Computed values

We ran DFT-PBEsol on ScCrO4 (space group No. 141) and found that its unit-cell volume is 274.8 Å³ and its number of atoms in the cell is 24.

We ran r²SCAN+D3(BJ) on diamond-cubic Ge and found that its unit cell volume is 180.9 Å³ and its number of atoms in the cell is 8.

When VMoO5 (space group No. 85) is calculated with rVV10, the unit cell volume is 189.0 Å³ and the number of atoms in the cell is 14.

When BaCuAsF (space group No. 129) is calculated with r²SCAN+D3(BJ)-ATM, the unit cell volume (Z = 2) is 161.1 Å³.

When NaCdF3 (space group No. 148) is calculated with DFT-r2SCAN, the conventional cell volume (hexagonal axes) is 445.5 Å³ and the number of atoms in the cell is 30.

When Zr2Si3C5 (space group No. 156) is calculated with PET-OMat-S (machine-learned potential), the cell volume V (10 atoms) is 128.5 Å³ and the volume per atom is 12.85 Å³.

We ran DFT-HSE06 on LaCuAl3 (space group No. 42) and found that its unit cell volume is 393.6 Å³ and its number of atoms in the cell is 20.

When Ni3Pt4B2 (space group No. 12) is calculated with DFT-r2SCAN, the conventional cell volume is 213.5 Å³ and the number of atoms in the cell is 18.